| compound | space group | case | method | result |
|---|---|---|---|---|
| LuGaO3 | R32 | - | PBEsol | calculated lowest direct bandgap 3.046 eV |
| Ba₄Sr₃MgGe₄ (barium strontium magnesium germanide) | Pm | (001) plane strained biaxially by +1.5% | HSE06 | calculated lowest direct bandgap 0.555 eV; E(ε) − E(0) 2.551 meV per atom; mean in-plane stress (negative in compression) 0.694 GPa |
| Pb₆Se₈Si | F4̄3m | - | HSE12 | calculated lowest direct bandgap 2.703 eV |
| MgHgS2 | C2/m | on the lattice of MgHgSe2 | evGW@r2SCAN | calculated lowest direct bandgap 3.654 eV |
| ordered Al₀.₂₅Ga₀.₇₅SBr | Cm | - | evGW@r2SCAN | calculated lowest direct bandgap 5.079 eV |
| Br₂Cl₄Hf₃ | P3m1 | - | HSEsol | calculated lowest direct bandgap 2.093 eV |
| ScBiO₃ (scandium bismuth oxide) | P1̄ | - | r²SCAN | calculated lowest direct bandgap 3.087 eV |
| lead(IV) sulfide | Pnnm | - | LC-ωPBE | calculated lowest direct bandgap 6.099 eV |
| GaCl3 | P-1 | - | r2SCAN+D3(BJ) | calculated lowest direct bandgap 4.773 eV |
| zinc-blende beryllium sulphide | F4̄3m | (001) plane strained biaxially by -1% | LDA | calculated lowest direct bandgap 5.628 eV |
| Cs₂NaScH₆ (cesium sodium scandium hydride) | Fm3̄m | - | DD-RSH-CAM | calculated lowest direct bandgap 5.970 eV |
| AlGeO₆Ta | P4₂nm | - | evGW@r2SCAN | calculated lowest direct bandgap 4.570 eV |